Simulation summary

Calculations on Tm2BeB3C2 (space group Pmc21) with r2SCAN, quasi-harmonic to first order, at constant pressure, with the electrons' part, if any yield a r2SCAN-calculated heat capacity Cp at 300 K of 129.6 J/(mol K).
Calculations on BCN (space group P2/m) with r2SCAN, quasi-harmonic to first order, at constant pressure, with the electrons' part, if any yield a r2SCAN-calculated heat capacity Cp at 300 K of 24.9 J/(mol K).
Calculations on InAl(BO3)2 (space group R-3) with r2SCAN, quasi-harmonic to first order, at constant pressure, with the electrons' part, if any yield a r2SCAN-calculated heat capacity Cp at 300 K of 150 J/(mol K).
With r2SCAN, quasi-harmonic to first order, at constant pressure, with the electrons' part, if any, we obtain for BeWN2 (space group R3m) a r2SCAN-calculated heat capacity Cp at 300 K of 64.0 J/(mol K).
With r2SCAN, quasi-harmonic to first order, at constant pressure, with the electrons' part, if any, we obtain for MgWN2 (space group P63/mmc) a r2SCAN-calculated heat capacity Cp at 300 K of 69.2 J/(mol K).
Calculations on Tm2Mn2O7 (space group Fd-3m) with r2SCAN, quasi-harmonic to first order, at constant pressure, with the electrons' part, if any yield a r2SCAN-calculated heat capacity Cp at 300 K of 208 J/(mol K).
Calculations on Li3Ag2F4 (space group P-3m1) with r2SCAN, quasi-harmonic to first order, at constant pressure, with the electrons' part, if any yield a r2SCAN-calculated heat capacity Cp at 300 K of 207.9 J/(mol K).
Calculations on Ca2Al3O6 (space group I-43m) with r2SCAN, quasi-harmonic to first order, at constant pressure, with the electrons' part, if any yield a r2SCAN-calculated heat capacity Cp at 300 K of 192 J/(mol K).
With r2SCAN, quasi-harmonic to first order, at constant pressure, with the electrons' part, if any, we obtain for LaTi4S8 (space group R-3m) a r2SCAN-calculated heat capacity Cp at 300 K of 299 J/(mol K).
With r2SCAN, quasi-harmonic to first order, at constant pressure, with the electrons' part, if any, we obtain for ThB4O8 (space group C2/c) a r2SCAN-calculated heat capacity Cp at 300 K of 172 J/(mol K).
Calculations on AlMoO4 (space group C2/m) with r2SCAN, quasi-harmonic to first order, at constant pressure, with the electrons' part, if any yield a r2SCAN-calculated heat capacity Cp at 300 K of 103.8 J/(mol K).
With r2SCAN, quasi-harmonic to first order, at constant pressure, with the electrons' part, if any, we obtain for calcite-type scandium orthoborate (ScBO3) (space group R-3c) a r2SCAN-calculated heat capacity Cp at 300 K of 79.0 J/(mol K).
Calculations on cubic perovskite strontium metasilicate (SrSiO3) with r2SCAN, quasi-harmonic to first order, at constant pressure, with the electrons' part, if any yield a r2SCAN-calculated heat capacity Cp at 300 K of 93.5 J/(mol K). When SrSiO3 (C2/c) is measured, the heat capacity is 21.16 cal/(mol K) (298 K).
With r2SCAN, quasi-harmonic to first order, at constant pressure, with the electrons' part, if any, we obtain for NiZn2 (space group Cmcm) a r2SCAN-calculated heat capacity Cp at 300 K of 73.8 J/(mol K).
Calculations on GaSb (gallium(III) antimonide) with r2SCAN+rVV10, quasi-harmonic to first order, at constant pressure, with the electrons' part, if any yield a r2SCAN-calculated heat capacity Cp at 300 K of 47.6 J/(mol K). In experiments on it, the heat capacity is 11.6 cal/(mol K) (298 K, calorimetry).
With r2SCAN, quasi-harmonic to first order, at constant pressure, with the electrons' part, if any, we obtain for Li4ZnGa2 (space group R-3m) a r2SCAN-calculated heat capacity Cp at 300 K of 162.4 J/(mol K).
Calculations on BaLa2ZnO5 (space group I4/mcm) with r2SCAN, quasi-harmonic to first order, at constant pressure, with the electrons' part, if any yield a r2SCAN-calculated heat capacity Cp at 300 K of 200.7 J/(mol K).
With r2SCAN+rVV10, quasi-harmonic to first order, at constant pressure, with the electrons' part, if any, we obtain for Pb2AuI7 (space group P-1) a r2SCAN-calculated heat capacity Cp at 300 K of 253 J/(mol K).
Calculations on LaLuAl4 (space group R-3m) with r2SCAN+rVV10, quasi-harmonic to first order, at constant pressure, with the electrons' part, if any yield a r2SCAN-calculated heat capacity Cp at 300 K of 142.2 J/(mol K).
With r2SCAN, quasi-harmonic to first order, at constant pressure, with the electrons' part, if any, we obtain for LiAlSi (space group F-43m) a r2SCAN-calculated heat capacity Cp at 300 K of 63.9 J/(mol K).
With r2SCAN, quasi-harmonic to first order, at constant pressure, with the electrons' part, if any, we obtain for rock-salt ZrN (space group Fm-3m) a r2SCAN-calculated heat capacity Cp at 300 K of 40.8 J/(mol K). In the lab, ZrN (Fm-3m) shows a heat capacity of 39.6 J/(mol K) (rock salt).
With r2SCAN, quasi-harmonic to first order, at constant pressure, with the electrons' part, if any, we obtain for CaDyScSe4 (space group Pnma) a r2SCAN-calculated heat capacity Cp at 300 K of 170.1 J/(mol K).
Calculations on CoNi3Si8 (space group Pm-3m) with r2SCAN, quasi-harmonic to first order, at constant pressure, with the electrons' part, if any yield a r2SCAN-calculated heat capacity Cp at 300 K of 256 J/(mol K).
With r2SCAN, quasi-harmonic to first order, at constant pressure, with the electrons' part, if any, we obtain for fluorite-type CoSi2 (space group Fm-3m) a r2SCAN-calculated heat capacity Cp at 300 K of 64.8 J/(mol K). As measured, it has a heat capacity of 65.47 J/(mol K) (298.15 K).